Calculated properties

matlockite-type BaBrF by r2SCAN+rVV10 => conventional cell volume 149.6 Å³, number of atoms in the cell 6
monoclinic La₃GaO (C2/m) by r²SCAN => conventional cell volume (Z = 4) 582.9 Å³
orthorhombic Ba₂BiRhO₅ (Cmcm) by r2SCAN+rVV10 => volume of the conventional unit cell (72 atoms) 1156 Å³, volume per atom 16.06 Å³
cubic Zn₃WN₄ (P-43m) by r²SCAN => volume of the conventional unit cell 97.12 Å³, number of formula units Z 1
monoclinic Ag₃ReF₇ (Cm) by GGA-PBEsol => unit cell volume (Z = 2) 327.1 Å³
trigonal ordered MnSe₀.₅Te₀.₅ (P3m1) by PET-OMat-S (machine-learned potential) (remark: not the ground state) => unit cell volume 115.8 Å³, number of atoms in the cell 4
monoclinic ZnAl₂SnN₄ (Pm) by PET-MAD-S 1.6+D3(BJ) (machine-learned potential) => unit cell volume 94.27 Å³, number of formula units Z 1
rhombohedral Ta₂WB₆ (R-3m) by WC => unit-cell volume (hexagonal axes) 242.3 Å³, number of atoms in the cell 27